Simulation summary

B1 calcium polonide, (100) surface | r2SCAN+rVV10 | E_vac − E_CBM (semilocal DFT): 2.96 eV | surface ionization potential (semilocal DFT): 4.55 eV
MnSi contact on AlGaN2(000-1) | r2SCAN with HSE06 band edges (remark: this method failed its lab check) | electron barrier height: 0.89 eV | hole barrier height: 3.29 eV
Ga3AlSe3S [P3m1], at 4.5 GPa | r2SCAN+rVV10 | atomic volume: 21.6 Å3/atom
Nb4GaSnC2 [P-6m2] | PBEsol + spin-orbit coupling | λep: 0.48 | relative contribution of the three lowest phonon branches to λ: 15 % | superconducting transition temperature: 1.3 K | anisotropic superconducting transition temperature: 1.6 K | critical temperature Tc estimated with McMillan's equation: 1.6 K | Tc (Allen-Dynes): 1.6 K